[DFT-r2SCAN] B2 Ti6 W1 (Cmmm, no. 65): magnetic moment = 0.00 μB/formula unit
[vdW-DF-cx] Fe3Co2Ni (P-3m1): magnetic moment = 12.43 μB/formula unit
[DFT-r2SCAN] Be3 Mn2 Si1 (R-3m, no. 166): magnetic moment = 5.06 μB/formula unit
[DFT-r2SCAN] Ag2 S4 Si1 Sr1 (I-42m, no. 121): magnetic moment = 0.00 μB/formula unit
[DFT-r2SCAN] Al1 Pd6 (R-3m, no. 166): magnetic moment = 0.00 μB/formula unit
[DFT-r2SCAN] Ag2MgSiO4 (I-4): magnetic moment = 0.00 μB/formula unit
[DFT-r2SCAN] Hf1 Ru2 Zr1 (Fm-3m, no. 225): magnetic moment = 0.00 μB/formula unit
[DFT-r2SCAN] SrAuN (F-43m): magnetic moment = 0.00 μB/formula unit
[DFT-r2SCAN] I1 O7 Sr3 (Cm, no. 8): magnetic moment = 0.00 μB/formula unit
[r2SCAN+U] LiCrO2 (lithium chromite) (Fd-3m, no. 227): magnetic moment = 0.00 μB/formula unit
[r2SCAN+rVV10] LiAlSnSe4 (I-4): magnetic moment = 0.00 μB/formula unit
[r2SCAN+rVV10] Bi1 Os1 Sb14 Te24 (Cm, no. 8): magnetic moment = 0.00 μB/formula unit
[r2SCAN+U] MoB2O4 (I-42d): magnetic moment = 1.3 μB/formula unit
[r2SCAN+U] Al2 Mg1 Mn1 O6 (R3, no. 146) (remark: the magnetic order is undecided): magnetic moment = 3.0 μB/formula unit
[DFT (LDA)] Co1 Fe2 Mn1 Ni8 (P4mm, no. 99) (remark: another spin order may be lower): magnetic moment = 14.85 μB/formula unit
[DFT-r2SCAN] MnP-type nickel monosilicide (Pnma, no. 62): magnetic moment = 0.00 μB/formula unit
[DFT-PBEsol] Sr4Cu3Ga (P-6m2): magnetic moment = 0.00 μB/formula unit
[TM] Fe1 Mn1 (R-3m, no. 166): magnetic moment = 1.48 μB/formula unit
[DFT-r2SCAN] Fe1 In1 Rh2 (Fm-3m, no. 225): magnetic moment = 4.5 μB/formula unit
[DFT-HSE06] Pt2 Te6 V1 (C2/m, no. 12) (remark: another spin order may be lower): magnetic moment = 1.99 μB/formula unit
[DFT-HSE06] Te2O5 (tellurium pentoxide) (C2/c, no. 15): magnetic moment = 0.00 μB/formula unit
[DFT-r2SCAN] cuprosklodowskite (CuU2Si2O10(OH)2·6H2O): magnetic moment = 1.00 μB/formula unit
[rev-vdW-DF2] As1 S3 Sc1 (Cmc21, no. 36): magnetic moment = 0.00 μB/formula unit
[r2SCAN+rVV10] Ba1 F5 K1 Mg1 (P4/nmm, no. 129): magnetic moment = 0.00 μB/formula unit
[DFT (LDA)] TiNiSn (titanium nickel stannide) (Amm2, no. 38): magnetic moment = 0.20 μB/formula unit
[DFT-r2SCAN] Al8 La1 Sr3 (Cmcm, no. 63) (remark: the magnetic order is undecided): magnetic moment = 0.64 μB/formula unit
[HSEsol] Ag1 Cs2 Nb1 S4 (Fddd, no. 70): magnetic moment = 0.00 μB/formula unit
[DFT-r2SCAN] In2 La3 O12 Sr2 Ta1 (P21/c, no. 14): magnetic moment = 0.00 μB/formula unit
[DFT-HSE06] Co1 Ni1 Pb2 Zr2 (P-4m2, no. 115) (remark: another spin order may be lower): magnetic moment = 0.94 μB/formula unit
[r2SCAN+rVV10] B4 Tb1 Zr1 (P6/mmm, no. 191) (remark: 4f moments left out): magnetic moment = 0.00 μB/formula unit
[DFT-r2SCAN] K3ReH6 (Fm-3m): magnetic moment = 0.00 μB/formula unit
[DFT-r2SCAN] GaAl2 (I4/mmm): magnetic moment = 0.00 μB/formula unit